DFT results

DFT (PBE) gives ordered Mg0.75Zn0.25Se0.25S0.75 (space group Cm) a unit cell volume (16 atoms) of 371.6 Å³. r²SCAN+U+rVV10 gives MnNbO6Pb2 (space group P1) a cell volume (Z = 1) of 127.3 Å³.